Sr3CaTi4O12 (space group Pm) | PBEsol | unit-cell volume: 232.4 Å³ | number of formula units Z: 1
AuSnSb (space group P63/mmc) | PBEsol | unit-cell volume (6 atoms): 149.3 Å³
dolomite CaMg(CO3)2 (space group R-3) | BLYP | unit-cell volume (hexagonal axes): 338.1 Å³ | number of atoms in the cell: 30 | volume per atom: 11.27 Å³
V4O3(PO4)2 (space group P-1) | r2SCAN+rVV10 | unit-cell volume: 176.1 Å³ | number of atoms in the cell: 17
CaRhSn3 (space group I4mm) | PET-OMAD-S (machine-learned potential) | unit-cell volume: 243.9 Å³ | number of formula units Z: 2 | volume per atom: 24.39 Å³
Cu2ScGaSe4 (space group I-42m) | r2SCAN | unit-cell volume: 367.3 Å³ | number of atoms in the cell: 16 | volume per atom: 22.96 Å³
manganite (HMnO2) | CHGNet 0.3.0 (machine-learned potential) | unit-cell volume: 143.5 Å³ | number of atoms in the cell: 16 | volume per atom: 8.968 Å³
WO2ClF (space group Cc) | r2SCAN+D4 | unit-cell volume: 350.6 Å³ | number of formula units Z: 4
AsI3 (space group R-3) | MACE-MPA-0+D3(BJ) (machine-learned potential) | unit-cell volume (hexagonal axes, Z = 6): 854.4 Å³
LaMn2GeN (space group Cmcm) | r2SCAN | unit-cell volume: 333.2 Å³ | number of atoms in the cell: 20
Zn3GaN3 (space group P212121) | r2SCAN | unit-cell volume: 324.5 Å³ | number of atoms in the cell: 28
Ag3In2GaO6 (space group C2/m) | SevenNet-l3i5 (machine-learned potential) | unit-cell volume: 346.5 Å³ | number of atoms in the cell: 24
Ba2Cu3O4Cl2 (space group I4/mmm) | LAK | unit-cell volume (Z = 2): 438.9 Å³
Nb3CN2 (space group Amm2) | MACE-MPA-0 (machine-learned potential) | unit-cell volume: 141.9 Å³ | number of formula units Z: 2
LaCu2Si (space group Cmcm) | vdW-DF3-opt2 | unit-cell volume: 289.0 Å³ | number of formula units Z: 4 | volume per atom: 18.06 Å³
Mg3Hg2STe4 (space group R3m) | r2SCAN | unit-cell volume (hexagonal axes, 30 atoms): 965.7 Å³
CoMnGaO4 (space group P4122) | r2SCAN+U | unit-cell volume (28 atoms): 297.4 Å³
TiCo2As2 (space group P-3m1) | r2SCAN | unit-cell volume: 72.51 Å³ | number of formula units Z: 1
InSe (space group Pnnm) | PBEsol | unit-cell volume (8 atoms): 204.0 Å³
AlGaSi2O6 (space group P31m) | r2SCAN+D3(BJ)-ATM | unit-cell volume: 112.8 Å³ | number of formula units Z: 1
PtSnS (space group Pca21) | r2SCAN+rVV10 | unit-cell volume: 231.1 Å³ | number of atoms in the cell: 12
half-Heusler MgAuSn | PET-OMat-S (machine-learned potential) | unit-cell volume: 277.3 Å³ | number of atoms in the cell: 12
CuMnSbO4F2 (space group Pna21) | r2SCAN+U | unit-cell volume (36 atoms): 400.3 Å³
GeSi6C7 (space group R3m) | MACE-MPA-0 (machine-learned potential) | unit-cell volume (hexagonal axes, Z = 3): 453.8 Å³
AgBe4Au7O16 (space group C2/m) | r2SCAN+rVV10 | unit-cell volume (56 atoms): 673.7 Å³
ordered GdMg0.5Hg0.5 (space group Fm-3m) | r2SCAN | unit-cell volume: 426.9 Å³ | number of atoms in the cell: 16
NbCrSi (space group P-62m) | PBEsol | unit-cell volume: 123.1 Å³ | number of formula units Z: 3
Co2P (space group Fm-3m) | r2SCAN | unit-cell volume: 134.6 Å³ | number of atoms in the cell: 12
CsRbIBr (space group Imm2) | PET-MAD-S 1.6 (machine-learned potential) | unit-cell volume: 792.2 Å³ | number of formula units Z: 4
W2P3 (space group P-6m2) | optPBE-vdW | unit-cell volume (5 atoms): 80.43 Å³
Ag2AsOF5 (space group Imm2) | AM05 | unit-cell volume: 321.3 Å³ | number of formula units Z: 2
CrTiCN (space group Cm) | PBEsol | unit-cell volume: 71.74 Å³ | number of atoms in the cell: 8 | volume per atom: 8.967 Å³